First-principles data

formula	space group	functional	result
As₂ScV	R-3m, #166	r²SCAN	magnetization M 0.5 μ_B/atom
B₂CrFeO₆	R-3, #148	r2SCAN+U	shear modulus μ 114 GPa; Young's modulus 288 GPa